DFT-PBEsol predicts that Hf3Ru2Ir [P4/mmm] has a lowest optical phonon at the zone centre (negative if imaginary) of 71.17 cm⁻¹, a resistivity from phonons at 300 K (in the basal plane) of 20.88 μΩ cm, a resistivity from phonons at 300 K (along c) of 26.98 μΩ cm, an electron-phonon coupling constant λ of 0.387 and an electrons' mean free path at 300 K of 7.815 nm.